Computed values

- Fe5O15Sr6 in P1: r2SCAN+U elastic stiffness constant C44 61.8 GPa, elastic stiffness constant C55 62.8 GPa, elastic stiffness constant C66 66.2 GPa, elastic stiffness constant C14 13.6 GPa, elastic stiffness constant C15 10.9 GPa, elastic stiffness constant C16 12.1 GPa
- Nd4Mg7Ge6 in C2/m: r2SCAN elastic stiffness constant C46 -5.0 GPa
- Nb4Ta3Zr in P4/mmm: r2SCAN elastic stiffness constant C11 221 GPa, elastic stiffness constant C12 152 GPa, elastic stiffness constant C13 136 GPa, elastic stiffness constant C33 223 GPa, elastic stiffness constant C44 32.2 GPa, elastic stiffness constant C66 45.5 GPa
- GePSb in Pm: r2SCAN+rVV10 elastic stiffness constant C44 24.3 GPa, elastic stiffness constant C55 19.0 GPa, elastic stiffness constant C66 27.6 GPa, elastic stiffness constant C15 10.5 GPa, elastic stiffness constant C25 -1.9 GPa, elastic stiffness constant C35 3.9 GPa
- B2N2NiRhY2 in P-4m2: r2SCAN elastic stiffness constant C11 288 GPa, elastic stiffness constant C12 151 GPa, elastic stiffness constant C13 136 GPa, elastic stiffness constant C33 383 GPa, elastic stiffness constant C44 107 GPa, elastic stiffness constant C66 148 GPa
- AlGa2V8 in C2/m: r2SCAN elastic stiffness constant C44 82.0 GPa, elastic stiffness constant C55 55.7 GPa, elastic stiffness constant C66 93.2 GPa, elastic stiffness constant C15 -14.7 GPa, elastic stiffness constant C25 25.2 GPa, elastic stiffness constant C35 -6.8 GPa
- CoSi3Zr3 in C2/m: r2SCAN elastic stiffness constant C46 0.4 GPa
- Au4InSn5 in Immm: r2SCAN elastic stiffness constant C44 14.7 GPa, elastic stiffness constant C55 7.4 GPa, elastic stiffness constant C66 23.5 GPa
- Ta3Te4Se2 in C2/m: r2SCAN+rVV10 elastic stiffness constant C44 35.6 GPa, elastic stiffness constant C55 24.6 GPa, elastic stiffness constant C66 28.6 GPa, elastic stiffness constant C15 5.7 GPa, elastic stiffness constant C25 6.1 GPa, elastic stiffness constant C35 29.4 GPa
- Ca4Rh3 in C2/c: r2SCAN elastic stiffness constant C11 81.0 GPa, elastic stiffness constant C12 26.6 GPa, elastic stiffness constant C13 38.3 GPa, elastic stiffness constant C22 62.4 GPa, elastic stiffness constant C23 34.6 GPa, elastic stiffness constant C33 79.3 GPa
- Br2HgO2Sr2 in C2/m: r2SCAN elastic stiffness constant C46 1.2 GPa
- BaMg2PtZn in I4mm: r2SCAN elastic stiffness constant C11 66.3 GPa, elastic stiffness constant C12 30.6 GPa, elastic stiffness constant C13 37.5 GPa, elastic stiffness constant C33 71.0 GPa, elastic stiffness constant C44 21.2 GPa, elastic stiffness constant C66 20.7 GPa
- IrSbSe in P21/c: r2SCAN elastic stiffness constant C44 74.6 GPa, elastic stiffness constant C55 59.9 GPa, elastic stiffness constant C66 86.9 GPa, elastic stiffness constant C15 18.5 GPa, elastic stiffness constant C25 -7.7 GPa, elastic stiffness constant C35 1.0 GPa
- C8H24Br3N4O4Pd in C2: r2SCAN+rVV10 elastic stiffness constant C44 10.5 GPa, elastic stiffness constant C55 5.6 GPa, elastic stiffness constant C66 7.7 GPa, elastic stiffness constant C15 1.6 GPa, elastic stiffness constant C25 -0.7 GPa, elastic stiffness constant C35 -1.5 GPa
- Al3Sr in P6_3/mmc: r2SCAN elastic stiffness constant C11 102 GPa, elastic stiffness constant C12 32.4 GPa, elastic stiffness constant C13 34.2 GPa, elastic stiffness constant C33 104 GPa, elastic stiffness constant C44 38.7 GPa
- CuDyEuS3 in Pnma: r2SCAN elastic stiffness constant C44 47.0 GPa, elastic stiffness constant C55 23.4 GPa, elastic stiffness constant C66 39.3 GPa
- Zr15VO32 in P1: r2SCAN+U elastic stiffness constant C11 348 GPa, elastic stiffness constant C12 167 GPa, elastic stiffness constant C13 171 GPa, elastic stiffness constant C22 333 GPa, elastic stiffness constant C23 105 GPa, elastic stiffness constant C33 285 GPa
- In3Sc3Se8Ti in R-3m: r2SCAN+rVV10 elastic stiffness constant C11 90.2 GPa, elastic stiffness constant C12 22.1 GPa, elastic stiffness constant C13 19.3 GPa, elastic stiffness constant C33 61.5 GPa, elastic stiffness constant C44 27.0 GPa, elastic stiffness constant C14 -9.6 GPa
- AgCu3S2 in Ibam: r2SCAN elastic stiffness constant C11 77.5 GPa, elastic stiffness constant C12 52.8 GPa, elastic stiffness constant C13 69.5 GPa, elastic stiffness constant C22 54.0 GPa, elastic stiffness constant C23 63.0 GPa, elastic stiffness constant C33 92.9 GPa
- L21 Co2GeTi: r2SCAN elastic stiffness constant C11 286 GPa, elastic stiffness constant C12 156 GPa, elastic stiffness constant C44 132 GPa
- As2Be2Ca in P-3m1: r2SCAN elastic stiffness constant C11 164 GPa, elastic stiffness constant C12 30.0 GPa, elastic stiffness constant C13 33.7 GPa, elastic stiffness constant C33 155 GPa, elastic stiffness constant C44 45.1 GPa, elastic stiffness constant C14 13.4 GPa
- Al10MgO16 in R3m: r2SCAN elastic stiffness constant C11 414 GPa, elastic stiffness constant C12 130 GPa, elastic stiffness constant C13 101 GPa, elastic stiffness constant C33 385 GPa, elastic stiffness constant C44 88.8 GPa, elastic stiffness constant C14 -39.1 GPa
- lanthanum platinum borocarbide in I4/mmm: r2SCAN elastic stiffness constant C11 277 GPa, elastic stiffness constant C12 184 GPa, elastic stiffness constant C13 141 GPa, elastic stiffness constant C33 328 GPa, elastic stiffness constant C44 74.4 GPa, elastic stiffness constant C66 137 GPa
- LT-magnesium nickel hydride: r2SCAN elastic stiffness constant C44 42.7 GPa, elastic stiffness constant C55 44.4 GPa, elastic stiffness constant C66 34.5 GPa, elastic stiffness constant C15 8.7 GPa, elastic stiffness constant C25 4.3 GPa, elastic stiffness constant C35 -7.8 GPa
- MnNi3Zn4 in Immm: r2SCAN elastic stiffness constant C44 70.1 GPa, elastic stiffness constant C55 95.2 GPa, elastic stiffness constant C66 110 GPa
- CaRh2P2 in P3221: r2SCAN elastic stiffness constant C11 187 GPa, elastic stiffness constant C12 104 GPa, elastic stiffness constant C13 94.4 GPa, elastic stiffness constant C33 216 GPa, elastic stiffness constant C44 65.6 GPa, elastic stiffness constant C14 1.8 GPa
- AuCa5Ga4 in P4/mmm: r2SCAN elastic stiffness constant C11 67.8 GPa, elastic stiffness constant C12 33.5 GPa, elastic stiffness constant C13 33.3 GPa, elastic stiffness constant C33 66.3 GPa, elastic stiffness constant C44 39.9 GPa, elastic stiffness constant C66 40.9 GPa
- AsSc4Te3 in Cmmm: r2SCAN elastic stiffness constant C11 122 GPa, elastic stiffness constant C12 29.1 GPa, elastic stiffness constant C13 62.4 GPa, elastic stiffness constant C22 150 GPa, elastic stiffness constant C23 28.9 GPa, elastic stiffness constant C33 124 GPa
- La4Pd3Au in Pmm2: r2SCAN elastic stiffness constant C44 25.9 GPa, elastic stiffness constant C55 11.8 GPa, elastic stiffness constant C66 21.1 GPa
- MgRh4Y3 in R-3m: r2SCAN elastic stiffness constant C11 175 GPa, elastic stiffness constant C12 86.5 GPa, elastic stiffness constant C13 88.0 GPa, elastic stiffness constant C33 175 GPa, elastic stiffness constant C44 45.8 GPa, elastic stiffness constant C14 3.1 GPa
- Ag2Ba8Pd in C2/m: r2SCAN elastic stiffness constant C46 1.7 GPa
- BiGa2Rh5Y2 in P4/mbm: r2SCAN elastic stiffness constant C11 211 GPa, elastic stiffness constant C12 106 GPa, elastic stiffness constant C13 107 GPa, elastic stiffness constant C33 252 GPa, elastic stiffness constant C44 56.0 GPa, elastic stiffness constant C66 75.3 GPa